DFT results

formula  symmetry  functional  result
Y3As5O12  #217  HSE06  unit cell volume (Z = 4) 1160 Å³
Al2Ga2TeSe2S  Pm  r2SCAN+D3(BJ)  unit cell volume 205.5 Å³; number of atoms in the cell 8
Ti3Zn6Si2Ge  #12  r2SCAN  unit cell volume 341.5 Å³; number of atoms in the cell 24; volume per atom 14.23 Å³
KCeIrO4  #107  PBEsol  unit cell volume 186.5 Å³; number of formula units Z 2
MgPd2Au  #123  r2SCAN  unit cell volume 63.28 Å³; number of atoms in the cell 4
LiGaSSe  Cc  PET-OMat-S (machine-learned potential)  unit cell volume (Z = 4) 355.1 Å³; volume per atom 22.19 Å³
Na4SnO4  #2  r2SCAN  unit cell volume 267.1 Å³; number of atoms in the cell 18
Ba2YInS5  #36  PBE  unit cell volume 985.7 Å³; number of formula units Z 4